Task: estimate the HSE06 hybrid DFT result for tetragonal BeCu2S4Sn (I-42m, no. 121).
Answer: theoretical band gap 1.3 eV

Q: What does r2SCAN meta-GGA give for orthorhombic AuCaGe (Imm2, no. 44)?
A: The L* is 76, the redness (a*) is -2, the color parameter b* is -2 and the chroma C* is 3.

Task: estimate the r2SCAN meta-GGA result for orthorhombic CaO4Zn3 (Amm2, no. 38).
Answer: distance to the convex hull 97 meV per atom, cohesive energy E_c 4.17 eV/atom and density ρ 4.99 g/cm3

Q: What does HSE06 hybrid DFT give for the hafnium–sulfur complex (Hf_Al–S_N) in wurtzite AlN (remark: shallow levels aren't counted)?
A: The highest stable q is 2 e and the lowest stable charge state is 0 e.

Task: estimate the r2SCAN meta-GGA result for orthorhombic AgCaLaPt (Amm2, no. 38).
Answer: elastic tensor component C44 18.8 GPa, elastic tensor component C55 27.2 GPa and elastic tensor component C66 28.0 GPa

Q: What does r2SCAN+U give for monoclinic CaNiO4Rh (C2/c, no. 15)?
A: The elastic tensor component C46 is -5.8 GPa.

Task: estimate the r2SCAN meta-GGA result for SrCuSn4 (P21/m).
Answer: L* 87, redness (a*) 0.00, color parameter b* 1 and chroma C* 1

Q: What does mBEEF give for trigonal N3Y2Zr (P-3m1, no. 164)?
A: The electronic density of states near the Fermi level (within about 0.2 eV) is 0.180 states/eV per atom.

Task: estimate the r2SCAN meta-GGA result for rhombohedral Cr4Cu2MgS8 (R-3m, no. 166).
Answer: elastic tensor component C11 167 GPa, elastic tensor component C12 56.5 GPa, elastic tensor component C13 54.7 GPa, elastic tensor component C33 212 GPa, elastic tensor component C44 47.5 GPa and elastic tensor component C14 0.3 GPa

Task: estimate the r2SCAN+U result for monoclinic MnO3S (P21/c, no. 14).
Answer: Néel temperature T_N 14 K, molecular-field ordering temperature 26 K, Weiss temperature -44 K, magnon band width 3.5 meV, maximum magnon velocity 1.3 km/s and minimum magnon velocity v_min 0.48 km/s

Q: What does r2SCAN+rVV10 with HSE06 band edges give for a GeSe(100)/hexagonal Si3N4(10-10) junction?
A: The hole barrier from GeSe into Si3N4 is 1.67 eV and the electron barrier from Si3N4 into GeSe is -2.79 eV.

Task: estimate the r2SCAN+rVV10 result for BaSbF (P21/m).
Answer: interband contribution to ε_2 at 0.5 eV 6.1, interband contribution to ε_2 at 0.75 eV 18, interband contribution to ε_2 at 1 eV 18, interband contribution to ε_2 at 1.25 eV 14, interband contribution to ε_2 at 1.5 eV 14 and interband contribution to ε_2 at 2 eV 11

Task: estimate the r2SCAN meta-GGA result for orthorhombic AlCu5La6 (Cmmm, no. 65).
Answer: E_f -0.2 eV/atom

Task: estimate the r2SCAN meta-GGA result for the (110) face of tetragonal BNbO4 (I41/amd, no. 141) (2 O termination above NbB, from the bulk band edges).
Answer: E_vac − E_CBM 5.2 eV

Q: What does r2SCAN+rVV10 give for monoclinic Ba6I3RhTe2 (C2/m, no. 12)?
A: The ρλ product along the least favorable axis is 107 ×10⁻¹⁶ Ω m² and the spin polarization P of the electric current is 29 %.

Task: estimate the HSE06 hybrid DFT result for BaCoCr2O8 (C2/m).
Answer: optical permittivity ε_opt 3.60, refractive index 1.90, linear birefringence 0.138, below-gap reflectance 0.096 and electronic polarizability 20.4 Å³ per formula unit